compound  symmetry  theory  result
rhombohedral NiF$_3$  No. 148  r2SCAN+U  elastic stiffness constant C$_{11}$ 101 GPa; elastic stiffness constant C$_{12}$ 5.0 GPa; elastic stiffness constant C$_{13}$ 49.7 GPa; elastic stiffness constant C$_{33}$ 141 GPa; elastic stiffness constant C$_{44}$ 68.1 GPa; elastic stiffness constant C$_{14}$ -27.0 GPa
monoclinic Mg$_8$IrCu$_2$  No. 12  r2SCAN  elastic stiffness constant C$_{46}$ 2.1 GPa
orthorhombic Ti$_2$MoC$_3$  No. 62  r2SCAN  elastic stiffness constant C$_{11}$ 550 GPa; elastic stiffness constant C$_{12}$ 139 GPa; elastic stiffness constant C$_{13}$ 157 GPa; elastic stiffness constant C$_{22}$ 622 GPa; elastic stiffness constant C$_{23}$ 133 GPa; elastic stiffness constant C$_{33}$ 541 GPa
CdSO4·H2O  P2_1/c, #14  r2SCAN  elastic stiffness constant C$_{11}$ 101 GPa; elastic stiffness constant C$_{12}$ 36.9 GPa; elastic stiffness constant C$_{13}$ 30.6 GPa; elastic stiffness constant C$_{22}$ 83.4 GPa; elastic stiffness constant C$_{23}$ 26.0 GPa; elastic stiffness constant C$_{33}$ 38.4 GPa
BaPd4P2  Cmmm  r2SCAN  elastic stiffness constant C$_{11}$ 148 GPa; elastic stiffness constant C$_{12}$ 74.1 GPa; elastic stiffness constant C$_{13}$ 18.6 GPa; elastic stiffness constant C$_{22}$ 96.3 GPa; elastic stiffness constant C$_{23}$ 78.9 GPa; elastic stiffness constant C$_{33}$ 140 GPa
C12H19NOZn  P-1  r2SCAN+rVV10  elastic stiffness constant C$_{44}$ 7.0 GPa; elastic stiffness constant C$_{55}$ 2.8 GPa; elastic stiffness constant C$_{66}$ 6.0 GPa; elastic stiffness constant C$_{14}$ -1.7 GPa; elastic stiffness constant C$_{15}$ -1.8 GPa; elastic stiffness constant C$_{16}$ -0.2 GPa
Mo2Cr3B4  P21/c  r2SCAN  elastic stiffness constant C$_{46}$ -13.4 GPa
Na2Hf(OH)6  R-3  r2SCAN+rVV10  elastic stiffness constant C$_{15}$ 1.2 GPa
orthorhombic Sc$_5$Rh$_2$Ga$_5$  No. 71  r2SCAN  elastic stiffness constant C$_{11}$ 180 GPa; elastic stiffness constant C$_{12}$ 54.2 GPa; elastic stiffness constant C$_{13}$ 86.8 GPa; elastic stiffness constant C$_{22}$ 188 GPa; elastic stiffness constant C$_{23}$ 62.9 GPa; elastic stiffness constant C$_{33}$ 181 GPa
Zr5Si2Te2  Cmce  r2SCAN  elastic stiffness constant C$_{11}$ 158 GPa; elastic stiffness constant C$_{12}$ 70.3 GPa; elastic stiffness constant C$_{13}$ 64.7 GPa; elastic stiffness constant C$_{22}$ 225 GPa; elastic stiffness constant C$_{23}$ 55.9 GPa; elastic stiffness constant C$_{33}$ 222 GPa
triclinic Na$_4$TiO$_4$  No. 2  r2SCAN  elastic stiffness constant C$_{45}$ 2.4 GPa; elastic stiffness constant C$_{46}$ -0.8 GPa; elastic stiffness constant C$_{56}$ 0.4 GPa
monoclinic TaPt$_2$Cu$_2$  No. 12  r2SCAN  elastic stiffness constant C$_{46}$ 2.2 GPa
orthorhombic CaZn$_3$Al$_2$  No. 63  r2SCAN  elastic stiffness constant C$_{11}$ 105 GPa; elastic stiffness constant C$_{12}$ 46.8 GPa; elastic stiffness constant C$_{13}$ 45.2 GPa; elastic stiffness constant C$_{22}$ 94.6 GPa; elastic stiffness constant C$_{23}$ 48.7 GPa; elastic stiffness constant C$_{33}$ 106 GPa
triclinic Cr(C$_3$H$_6$O)$_2$(SCN)$_2$  No. 2  r2SCAN+rVV10  elastic stiffness constant C$_{44}$ 4.4 GPa; elastic stiffness constant C$_{55}$ 4.1 GPa; elastic stiffness constant C$_{66}$ 7.1 GPa; elastic stiffness constant C$_{14}$ 2.3 GPa; elastic stiffness constant C$_{15}$ -2.9 GPa; elastic stiffness constant C$_{16}$ -2.6 GPa
KNb2Cl11  P-1  r2SCAN+rVV10  elastic stiffness constant C$_{24}$ 1.7 GPa; elastic stiffness constant C$_{25}$ -1.2 GPa; elastic stiffness constant C$_{26}$ -0.2 GPa; elastic stiffness constant C$_{34}$ 0.6 GPa; elastic stiffness constant C$_{35}$ 1.3 GPa; elastic stiffness constant C$_{36}$ 2.7 GPa
tetragonal La$_4$Bi$_2$Te  No. 122  r2SCAN+rVV10  elastic stiffness constant C$_{11}$ 113 GPa; elastic stiffness constant C$_{12}$ 35.3 GPa; elastic stiffness constant C$_{13}$ 28.2 GPa; elastic stiffness constant C$_{33}$ 105 GPa; elastic stiffness constant C$_{44}$ 21.5 GPa; elastic stiffness constant C$_{66}$ 23.3 GPa
monoclinic SrTi$_2$O$_5$  No. 5  r2SCAN  elastic stiffness constant C$_{46}$ -13.8 GPa
Ca2PdCu4Ga3  P-4m2  r2SCAN  elastic stiffness constant C$_{11}$ 95.9 GPa; elastic stiffness constant C$_{12}$ 64.1 GPa; elastic stiffness constant C$_{13}$ 85.9 GPa; elastic stiffness constant C$_{33}$ 111 GPa; elastic stiffness constant C$_{44}$ 25.1 GPa; elastic stiffness constant C$_{66}$ 27.7 GPa
monoclinic Au$_2$Ga$_2$Se$_3$S  No. 5  r2SCAN  elastic stiffness constant C$_{11}$ 53.3 GPa; elastic stiffness constant C$_{12}$ 28.2 GPa; elastic stiffness constant C$_{13}$ 12.6 GPa; elastic stiffness constant C$_{22}$ 59.3 GPa; elastic stiffness constant C$_{23}$ 21.7 GPa; elastic stiffness constant C$_{33}$ 58.6 GPa
Hf5ZrN5  C2/m  r2SCAN  elastic stiffness constant C$_{11}$ 448 GPa; elastic stiffness constant C$_{12}$ 146 GPa; elastic stiffness constant C$_{13}$ 160 GPa; elastic stiffness constant C$_{22}$ 441 GPa; elastic stiffness constant C$_{23}$ 127 GPa; elastic stiffness constant C$_{33}$ 467 GPa
rhabdophane-type NdPO$_4$  -  r2SCAN  elastic stiffness constant C$_{11}$ 174 GPa; elastic stiffness constant C$_{12}$ 62.5 GPa; elastic stiffness constant C$_{13}$ 59.6 GPa; elastic stiffness constant C$_{33}$ 251 GPa; elastic stiffness constant C$_{44}$ 42.9 GPa
tetragonal CaY$_2$Ir$_2$  No. 127  r2SCAN  elastic stiffness constant C$_{11}$ 132 GPa; elastic stiffness constant C$_{12}$ 68.5 GPa; elastic stiffness constant C$_{13}$ 82.2 GPa; elastic stiffness constant C$_{33}$ 111 GPa; elastic stiffness constant C$_{44}$ 34.5 GPa; elastic stiffness constant C$_{66}$ 37.4 GPa
orthorhombic Ba$_3$CrN$_4$  No. 62  r2SCAN  elastic stiffness constant C$_{11}$ 152 GPa; elastic stiffness constant C$_{12}$ 59.6 GPa; elastic stiffness constant C$_{13}$ 51.6 GPa; elastic stiffness constant C$_{22}$ 86.3 GPa; elastic stiffness constant C$_{23}$ 62.7 GPa; elastic stiffness constant C$_{33}$ 117 GPa
CrSe2  P63/mmc  r2SCAN+rVV10  elastic stiffness constant C$_{11}$ 122 GPa; elastic stiffness constant C$_{12}$ 36.3 GPa; elastic stiffness constant C$_{13}$ 11.7 GPa; elastic stiffness constant C$_{33}$ 40.6 GPa; elastic stiffness constant C$_{44}$ 10.5 GPa
triclinic MnN$_2$S$_2$  No. 2  r2SCAN+rVV10  elastic stiffness constant C$_{11}$ 92.0 GPa; elastic stiffness constant C$_{12}$ 15.1 GPa; elastic stiffness constant C$_{13}$ 5.9 GPa; elastic stiffness constant C$_{22}$ 84.7 GPa; elastic stiffness constant C$_{23}$ 4.7 GPa; elastic stiffness constant C$_{33}$ 15.8 GPa
tetragonal Pd$_2$NiSn  No. 123  r2SCAN  elastic stiffness constant C$_{11}$ 234 GPa; elastic stiffness constant C$_{12}$ 147 GPa; elastic stiffness constant C$_{13}$ 134 GPa; elastic stiffness constant C$_{33}$ 248 GPa; elastic stiffness constant C$_{44}$ 78.8 GPa; elastic stiffness constant C$_{66}$ 92.2 GPa
orthorhombic SrCa$_2$PdO$_5$  No. 71  r2SCAN  elastic stiffness constant C$_{44}$ 74.6 GPa; elastic stiffness constant C$_{55}$ 71.2 GPa; elastic stiffness constant C$_{66}$ 20.7 GPa
hexagonal Y$_3$Mg$_3$Cu$_2$Au  No. 189  r2SCAN  elastic stiffness constant C$_{11}$ 89.8 GPa; elastic stiffness constant C$_{12}$ 50.8 GPa; elastic stiffness constant C$_{13}$ 59.4 GPa; elastic stiffness constant C$_{33}$ 82.3 GPa; elastic stiffness constant C$_{44}$ 37.3 GPa
Zn2MnWO6  R3, no. 146  r2SCAN+U  elastic stiffness constant C$_{11}$ 249 GPa; elastic stiffness constant C$_{12}$ 118 GPa; elastic stiffness constant C$_{13}$ 88.5 GPa; elastic stiffness constant C$_{33}$ 225 GPa; elastic stiffness constant C$_{44}$ 51.9 GPa; elastic stiffness constant C$_{14}$ 9.3 GPa
MnNi4Sn  C2/m  r2SCAN  elastic stiffness constant C$_{11}$ 262 GPa; elastic stiffness constant C$_{12}$ 150 GPa; elastic stiffness constant C$_{13}$ 108 GPa; elastic stiffness constant C$_{22}$ 219 GPa; elastic stiffness constant C$_{23}$ 142 GPa; elastic stiffness constant C$_{33}$ 229 GPa
K2Te2  P-62m  r2SCAN+rVV10 and r2SCAN  elastic stiffness constant C$_{11}$ 25.8 GPa; elastic stiffness constant C$_{12}$ 14.1 GPa; elastic stiffness constant C$_{13}$ 8.0 GPa; elastic stiffness constant C$_{33}$ 26.9 GPa; elastic stiffness constant C$_{44}$ 8.7 GPa
monoclinic CaSeO$_3$  No. 4  r2SCAN  elastic stiffness constant C$_{46}$ -3.3 GPa